DFT results

Compound & Symmetry & Functional & Result \\
\hline
NiO8ICl & R3 & rVV10 & unit cell volume (hexagonal axes, Z = 3) 468.3 Å³; volume per atom 14.19 Å³ \\
romarchite (SnO) & - & r2SCAN+D3(BJ) & volume of the conventional unit cell 68.89 Å³; number of formula units Z 2 \\
ScPtAs & F-43m & r2SCAN+D4 & unit cell volume (12 atoms) 228.4 Å³ \\
ZrSiO & P4/nmm & MACE-MPA-0 (machine-learned potential) & unit cell volume (6 atoms) 80.08 Å³; volume per atom 13.35 Å³ \\
YSc₂Ga₂ & P4/mbm & DFT (r2SCAN) & cell volume V (10 atoms) 220.1 Å³ \\
La₃AlO & Pm-3m & DFT (r2SCAN) & unit cell volume (Z = 1) 127.8 Å³; volume per atom 25.55 Å³ \\
cubic CaF₂ & - & DFT (r2SCAN) & cell volume 160.9 Å³; number of atoms in the cell 12; volume per atom 13.41 Å³ \\
cubic perovskite CsMgCl₃ & - & BEEF-vdW & conventional cell volume (Z = 1) 137.7 Å³ \\
WS3 & P4/nmm & PBE+D3(BJ) & cell volume V (Z = 2) 226.8 Å³; volume per atom 28.35 Å³ \\
VZn₂Al & P4/mmm & r2SCAN+SOC & unit cell volume (4 atoms) 54.88 Å³ \\
Si5GeN8 & R-3m & DFT-PBE & volume of the conventional unit cell (hexagonal axes, 42 atoms) 366.6 Å³ \\
Rh₄Al₂₁ & Cmce & DFT (r2SCAN) & cell volume 1644 Å³; number of formula units Z 4 \\